DFT results

## Ga2InPd8 [C2/m]
r²SCAN results
states at the Fermi level per eV per atom of its element (Pd 4d): 0.27
states at the Fermi level per eV per atom of its element (In 5s): 0.077
states at the Fermi level per eV per atom of its element (In 5p): 0.34
states at the Fermi level per eV per atom of its element (Ga 4s): 0.097
states at the Fermi level per eV per atom of its element (Ga 4p): 0.32

## Ba3Au4Sn4 [Immm]
r²SCAN results
states at the Fermi level per eV per atom of its element (Ba 5d): 0.54
states at the Fermi level per eV per atom of its element (Au 5d): 0.11
states at the Fermi level per eV per atom of its element (Sn 5s): 0.047
states at the Fermi level per eV per atom of its element (Sn 5p): 0.82

## AlCuBa [Pnma]
r²SCAN results
states at the Fermi level per eV per atom of its element (Ba 5d): 0.27
states at the Fermi level per eV per atom of its element (Cu 3d): 0.031
states at the Fermi level per eV per atom of its element (Al 3p): 0.14

## Sn4Ag3Se8 [C2/m]
r²SCAN+rVV10 results
states at the Fermi level per eV per atom of its element (Ag 4d): 0.21
states at the Fermi level per eV per atom of its element (Sn 5s): 0.18
states at the Fermi level per eV per atom of its element (Sn 5p): 0.11
states at the Fermi level per eV per atom of its element (Se 4p): 0.37

## GaZn3Mg3 [C2/m]
r²SCAN results
states at the Fermi level per eV per atom of its element (Zn 3d): 0.006
states at the Fermi level per eV per atom of its element (Ga 4s): 0.057
states at the Fermi level per eV per atom of its element (Ga 4p): 0.44

## LaAuZn2Al [Imm2]
r²SCAN results
states at the Fermi level per eV per atom of its element (La 5d): 1.10
states at the Fermi level per eV per atom of its element (La 4f): 0.095
states at the Fermi level per eV per atom of its element (Au 5d): 0.091
states at the Fermi level per eV per atom of its element (Zn 3d): 0.012
states at the Fermi level per eV per atom of its element (Al 3p): 0.55

## Pd5Al [Pnma]
r²SCAN results
states at the Fermi level per eV per atom of its element (Pd 4d): 0.53
states at the Fermi level per eV per atom of its element (Al 3p): 0.20

## Sr2MgIr2 [Immm]
r²SCAN results
states at the Fermi level per eV per atom of its element (Sr 4d): 0.26
states at the Fermi level per eV per atom of its element (Ir 5d): 0.74

## ZnSr2Ba8 [Immm]
r²SCAN results
states at the Fermi level per eV per atom of its element (Ba 5d): 0.75
states at the Fermi level per eV per atom of its element (Sr 4d): 0.47
states at the Fermi level per eV per atom of its element (Zn 3d): 0.004

## ZnAuCaGe2 [I-4m2]
r²SCAN results
states at the Fermi level per eV per atom of its element (Ca 3d): 0.18
states at the Fermi level per eV per atom of its element (Au 5d): 0.085
states at the Fermi level per eV per atom of its element (Zn 3d): 0.009
states at the Fermi level per eV per atom of its element (Ge 4s): 0.031
states at the Fermi level per eV per atom of its element (Ge 4p): 0.26

## Rh5NbMg4 [P4/mmm]
r²SCAN results
states at the Fermi level per eV per atom of its element (Nb 4d): 0.82
states at the Fermi level per eV per atom of its element (Rh 4d): 0.48

## Sn3Pd2RhScY2 [Amm2]
r²SCAN results
states at the Fermi level per eV per atom of its element (Y 4d): 0.52
states at the Fermi level per eV per atom of its element (Sc 3d): 0.62
states at the Fermi level per eV per atom of its element (Rh 4d): 0.19
states at the Fermi level per eV per atom of its element (Pd 4d): 0.11
states at the Fermi level per eV per atom of its element (Sn 5s): 0.012
states at the Fermi level per eV per atom of its element (Sn 5p): 0.24